hexagonal ZrNb2TaS8 in P-6m2, no. 187; GFN1-xTB (tight binding) (remark: doubtful: it relaxed to a cell whose proportions differ from the given one's by over 8%); volume of the conventional unit cell (12 atoms) 214.8 Å³
tetragonal AlCuAg2 in P4/mmm, no. 123; LDA; conventional cell volume (Z = 1) 57.37 Å³
tetragonal tantalum arsenide in I41md, no. 109; PET-OMAD-S (machine-learned potential); unit-cell volume 136.6 Å³; number of atoms in the cell 8
zinc-blende gallium(III) phosphide in F-43m, no. 216; WC; volume of the unit cell 164.1 Å³; number of atoms in the cell 8
monoclinic strontium zinc tungstate in C2/m, no. 12; HSE06; cell volume V (Z = 2) 250.0 Å³
orthorhombic AlGaPAs in Pmm2, no. 25; SevenNet-0 (machine-learned potential); unit cell volume 88.57 Å³; number of formula units Z 1
magnesium aluminum oxide spinel; PBEsol; unit cell volume 532.5 Å³; number of atoms in the cell 56
monoclinic CoFe3B4 in Pm, no. 6; SevenNet-0 (machine-learned potential); unit cell volume (8 atoms) 63.16 Å³; volume per atom 7.895 Å³
monoclinic Mg2SrBa3S6 in Cm, no. 8; PBEsol; cell volume V 633.1 Å³; number of formula units Z 2; volume per atom 26.38 Å³
trigonal Pt2ReSSe5 in P3m1, no. 156; r²SCAN+rVV10 (remark: doubtful); volume of the unit cell 187.9 Å³; number of formula units Z 1; volume per atom 20.87 Å³
trigonal Sn2SrSb2 in P-3m1, no. 164; r2SCAN; unit cell volume 170.0 Å³; number of atoms in the cell 5
PtAgCu4 in Pm; PBEsol; conventional cell volume (6 atoms) 77.37 Å³; volume per atom 12.90 Å³
monoclinic Re3MoNb2RbTe6 in Pm, no. 6; r2SCAN; volume of the conventional unit cell 395.6 Å³; number of atoms in the cell 13
tetragonal Ir2CeGe2 in P4/nmm, no. 129; r2SCAN; cell volume (Z = 2) 182.4 Å³
tetragonal Cr9YSi2 in I41/amd, no. 141; PBE; cell volume 637.9 Å³; number of atoms in the cell 48
tetragonal ScRuLa2O6 in I4/m, no. 87; PBEsol; cell volume 249.0 Å³; number of atoms in the cell 20
orthorhombic Ni2Pd3Fe in Cmmm, no. 65; r2SCAN; unit cell volume 157.7 Å³; number of formula units Z 2
monoclinic CuAgF3 in C2/c, no. 15; r2SCAN; unit cell volume 247.4 Å³; number of formula units Z 4
NiCO3 in R-3c; r2SCAN (remark: not the ground state); unit-cell volume (hexagonal axes, 30 atoms) 267.5 Å³; volume per atom 8.915 Å³
orthorhombic Ge2N2O in Cmc21, no. 36; PET-OMat-S (machine-learned potential); volume of the conventional unit cell 285.9 Å³; number of atoms in the cell 20
monoclinic aluminium vanadate in C2/m, no. 12; WC; unit cell volume (24 atoms) 256.7 Å³; volume per atom 10.70 Å³
hexagonal Ga3NiTa2 in P63/mmc, no. 194; r2SCAN; cell volume (12 atoms) 172.4 Å³
monoclinic InKRb2Br4 in P2/m, no. 10; PBEsol; unit cell volume 299.0 Å³; number of formula units Z 1; volume per atom 37.38 Å³
tetragonal Pb3Mg5K2 in I4/mmm, no. 139; r2SCAN; cell volume 596.8 Å³; number of formula units Z 2; volume per atom 29.84 Å³
Cu4Ga in I4/m; r2SCAN; conventional cell volume 120.1 Å³; number of formula units Z 2; volume per atom 12.01 Å³
rock-salt SrO in Fm-3m; HSE06; volume of the unit cell 136.9 Å³; number of formula units Z 4
rhombohedral OsMg2H6 in R-3, no. 148; r2SCAN; conventional cell volume (hexagonal axes) 220.3 Å³; number of atoms in the cell 27
orthorhombic NbHf3C4 in Cmmm, no. 65; r2SCAN; volume of the unit cell (Z = 2) 194.1 Å³
monoclinic Zn2Ge3O8 in C2/m, no. 12; HSE06; unit cell volume (Z = 2) 269.8 Å³
orthorhombic Sn3NiNa2K in Cmcm, no. 63; r²SCAN+rVV10; unit-cell volume (Z = 4) 805.3 Å³; volume per atom 28.76 Å³
OsO2 in Pa-3; r2SCAN; cell volume (12 atoms) 116.2 Å³
tetragonal Au6PdZn in I4/mmm, no. 139; MS0; conventional cell volume 257.6 Å³; number of formula units Z 2; volume per atom 16.10 Å³